## KMgUBr6 (space group P-31c)
HSE06 results
largest sphere-integrated U moment magnitude: 2.79 μ_B